Computed values

We ran DFT-r2SCAN on LiAgPuF6 (space group P-31c) and found that its unit cell volume is 267.3 Å³ and its number of formula units Z is 2.

When CaF2 (space group Pnma) is calculated with optB88-vdW, the unit cell volume is 150.2 Å³, the number of atoms in the cell is 12 and the volume per atom is 12.52 Å³.

When scandium telluride (Sc5Te2) (space group C2/m) is calculated with r²SCAN+rVV10, the unit cell volume is 328.4 Å³, the number of atoms in the cell is 14 and the volume per atom is 23.46 Å³.

We ran DFT-r2SCAN on intermetallic Tm2Au2Sn (space group P4_2/mnm) and found that its unit cell volume (Z = 4) is 445.6 Å³.

We ran DFT-r2SCAN on Ba6Ga2O10 (space group I4/m) and found that its unit cell volume is 644.4 Å³ and its number of atoms in the cell is 36.

When LuYOsAg (space group F-43m) is calculated with PET-MAD-S 1.6 (machine-learned potential), the unit cell volume is 331.0 Å³ and the number of atoms in the cell is 16.

We ran DFT-r2SCAN on intermetallic MnFe6Co (space group Pmm2) and found that its unit cell volume is 95.44 Å³ and its number of formula units Z is 1.

We ran PET-OMAD-S (machine-learned potential) on intermetallic CaHfPt2 (space group Amm2) and found that its unit cell volume (8 atoms) is 156.1 Å³.

When PbCd2SnSe4 (space group Pmmm) is calculated with DFT-PBEsol, the unit cell volume is 198.4 Å³, the number of atoms in the cell is 8 and the volume per atom is 24.80 Å³.

We ran HSE06+D3 on sodium iridate (space group C2/m) and found that its unit cell volume (Z = 4) is 258.2 Å³.

We ran DFT-PBEsol on sodium iron bismuth oxide (NaFeBi2O6) (space group R3) and found that its unit cell volume (hexagonal axes, Z = 3) is 403.9 Å³.

When intermetallic CoPtSn8 (space group C222) is calculated with MACE-MPA-0 (machine-learned potential), the unit cell volume (20 atoms) is 469.8 Å³.

When Zn2K2RbCsO4 (space group Amm2) is calculated with SevenNet-l3i5 (machine-learned potential), the unit cell volume (20 atoms) is 480.2 Å³.

When Ba4As2HBr (space group R-3m) is calculated with DFT-PBEsol, the unit cell volume (hexagonal axes) is 797.4 Å³, the number of atoms in the cell is 24 and the volume per atom is 33.22 Å³.

When Zn2HgSSe2 (space group Cm) is calculated with Stillinger-Weber (force field), the unit cell volume is 281.6 Å³ and the number of formula units Z is 2.

When Ti3GeSi5 (space group I4mm) is calculated with DFT-r2SCAN, the unit cell volume is 260.1 Å³ and the number of atoms in the cell is 18.

We ran DFT-PBEsol on AuYSe2 (space group P3m1) and found that its unit cell volume (Z = 1) is 104.1 Å³.

We ran r²SCAN+rVV10 on ScSe (space group P63/mmc) and found that its unit cell volume (Z = 2) is 81.80 Å³.

When indium monoselenide (space group P6_3mc) is calculated with rVV10, the unit cell volume is 492.4 Å³ and the number of atoms in the cell is 16.

We ran r²SCAN-L on Ca2Ba2Sb2O (space group I4/mmm) and found that its unit cell volume is 422.1 Å³, its number of atoms in the cell is 14 and its volume per atom is 30.15 Å³.

When Al2ZnSiAs4 (space group I-42m) is calculated with DFT-r2SCAN, the unit cell volume (Z = 2) is 355.0 Å³.

We ran DFT (LDA) on intermetallic Pt3PdFe4 (space group P4mm) and found that its unit cell volume is 103.7 Å³, its number of formula units Z is 1 and its volume per atom is 12.96 Å³.

When ordered Ta0.5Nb0.5O2 (space group P2_1/c) is calculated with LAK, the unit cell volume (12 atoms) is 145.0 Å³ and the volume per atom is 12.09 Å³.

We ran DFT-r2SCAN on Nb2Ti3Co3Li4O16 (space group Cm) and found that its unit cell volume is 587.4 Å³, its number of formula units Z is 2 and its volume per atom is 10.49 Å³.

When Li2SrCoO4 (space group I-42m) is calculated with r²SCAN+U, the unit cell volume is 188.0 Å³ and the number of atoms in the cell is 16.

We ran PBE0 on Cd3Se2Te (space group P3m1) and found that its unit cell volume is 371.6 Å³ and its number of formula units Z is 2.

When RbBO2 (space group R-3c) is calculated with PBE+D3, the unit cell volume (hexagonal axes) is 1171 Å³ and the number of atoms in the cell is 72.

We ran mBEEF on B2 plutonium monotelluride and found that its unit cell volume is 53.06 Å³ and its number of formula units Z is 1.

We ran DFT-r2SCAN on AuGaSn (space group P-1) and found that its unit cell volume is 130.0 Å³ and its number of formula units Z is 2.

When strontium nickel gallium germanide (Sr2Ni3GaGe4) (space group P-4m2) is calculated with DFT-r2SCAN, the unit cell volume is 178.6 Å³ and the number of atoms in the cell is 10.

When barium indium americium oxide (BaInAmO4) (space group P2_1/c) is calculated with DFT-r2SCAN, the unit cell volume is 443.5 Å³ and the number of formula units Z is 4.

When Au3Cu2 (space group R-3m) is calculated with DFT-PBEsol, the unit cell volume (hexagonal axes) is 225.3 Å³ and the number of atoms in the cell is 15.